DFT results

r2SCAN run on Ca4Ag2ZnGa (R-3m) finished: field gradient Vzz (Ag) = -0.45 ×10²¹ V/m², field gradient's asymmetry (Ag) = 0.00, field gradient Vzz (Zn) = -0.88 ×10²¹ V/m², field gradient's asymmetry (Zn) = 0.00, quadrupole coupling size (Zn) = 2.61 MHz, highest NQR line (Zn) = 0.782 MHz
r2SCAN run on AgAlSiSe4 (I-4), +1% axial strain in the [001] direction finished: static dielectric constant = 8.5
r2SCAN run on VCoPt14 (P4/mmm) finished: states at the Fermi level per eV per atom of its element (V 3d) = 1.48, states at the Fermi level per eV per atom of its element (Co 3d) = 0.59, states at the Fermi level per eV per atom of its element (Pt 5d) = 1.08
r2SCAN run on SrMgCu2Zn (Imm2) finished: mean Bader basin volume (Sr) = 19.3 Å³, mean Bader basin volume (Mg) = 7.9 Å³, mean Bader basin volume (Cu) = 23.8 Å³, mean Bader basin volume (Zn) = 25.7 Å³
r2SCAN+rVV10 run on Au4InBi2Sb (I4/mmm) finished: states at the Fermi level per eV per atom of its element (Sb 5p) = 0.65
r2SCAN run on Zr2Ni3Si (R-3m) finished: permittivity at 633 nm (ε1) = -5.1, permittivity at 633 nm (ε2) = 21
r2SCAN run on Pd7Sn (Fm-3m) finished: calculated band gap with spin-orbit coupling = 0.00 eV
r2SCAN run on MgRh4Sn2 (R-3m) finished: interband ε2 (0.5 eV) = 29, interband ε2 (0.75 eV) = 21, interband ε2 (1 eV) = 19, interband ε2 (1.25 eV) = 20, interband ε2 (1.5 eV) = 20, interband ε2 (2 eV) = 15
r2SCAN run on CaRh3ZnGa (P-6m2) finished: permittivity at 633 nm (ε1) = -14, permittivity at 633 nm (ε2) = 15
DD-RSH-CAM run on antipolar orthorhombic ZrO2, C_O center, 8c (0.0, 0.02, 0.74) finished: transition level above valence band (+4/+3) = 3.40 eV, transition level below conduction band (+4/+3) = 2.89 eV
r2SCAN+rVV10 run on TbS2 (P4/nmm) finished: formation energy = -2.00 eV per atom
r2SCAN+rVV10 run on Na2AgICl6 (P1) finished: electrons per atom (filled shells, Ag 4d) = 9.8, band centre from the valence band top (filled shells, Ag 4d) = -2.26 eV, electrons per atom (filled shells, I 5p) = 4.0, electrons per atom (filled shells, Cl 3p) = 5.5, band centre from the valence band top (filled shells, Cl 3p) = -2.70 eV
PBEsol run on Ge4Si3C (Pm), -1.2% (100) biaxial strain finished: lowest optical phonon at the zone centre (negative if imaginary) = 47.73 cm⁻¹
GFN1-xTB (tight binding) run on Pb6STe5 (C2/m), -1% biaxial strain in the (010) plane finished: volume = 28.3 Å³ per atom
r2SCAN run on Ba2Ga3Sn (Fmmm) finished: formation energy = -0.65 eV per atom
r2SCAN run on HfTi5C6 (C2/m) finished: bulk modulus = 257 GPa